First-principles data

When Rh<sub>2</sub>PdHgO<sub>6</sub> [Cmmm] is calculated with DFT-r2SCAN, the atomic volume is 11.5 Å^3/atom. When Ta2NiRu [I4/mmm] is calculated with DFT-r2SCAN, the atomic volume is 14.9 Å^3/atom.